First-principles data

Hg2SiSeS3 [P1, No. 1]; GGA-PBEsol; formation energy -0.39 eV per atom